Simulation summary

crystal	space group	method	result
PbSnSSe	P2/m	r2SCAN	unit cell volume (8 atoms) 216.0 Å³
TiPdCuIn	F-43m	LDA	unit-cell volume 238.7 Å³; number of formula units Z 4
Hg4ZnSe2Te3	R3m	SG4	conventional cell volume (hexagonal axes) 928.0 Å³; number of atoms in the cell 30; volume per atom 30.93 Å³
Cd3Pb4S3Se4	R3m	SevenNet-0 (machine-learned potential)	cell volume (hexagonal axes, Z = 3) 1083 Å³; volume per atom 25.78 Å³
Co8B3C	C2/m	PBEsol	cell volume V (Z = 2) 216.5 Å³; volume per atom 9.019 Å³
Ca4In4AsP3	Pm	PET-OMAD-S (machine-learned potential)	cell volume V (12 atoms) 300.1 Å³
CoNiGeSi	Pmc21	PET-OMat-S (machine-learned potential)	volume of the unit cell 101.5 Å³; number of formula units Z 2; volume per atom 12.69 Å³
TaB2 (tantalum diboride)	Pmmn	LDA	unit cell volume (6 atoms) 60.51 Å³
Pd4TlAs3	Imm2	r2SCAN	volume of the conventional unit cell 291.7 Å³; number of formula units Z 2; volume per atom 18.23 Å³
Au3BrI2	Imm2	PBEsol	unit cell volume (Z = 2) 376.7 Å³; volume per atom 31.39 Å³
BaCa2Ge4	Immm	r2SCAN	unit cell volume 366.0 Å³; number of atoms in the cell 14
Ta3B8	P6/mmm	r2SCAN	conventional cell volume (Z = 1) 105.4 Å³; volume per atom 9.580 Å³